First-principles data

Within r2SCAN+U shifted to the HSE06 gap, Ti3GeO7 in P21/m is found to have a refractive index at long wavelengths of 2.33, an electronic permittivity of 5.41, a refractive index at 589 nm of 2.43, a birefringence at long wavelengths of 0.050, a birefringence at 589 nm of 0.066 and a Abbe number of 16.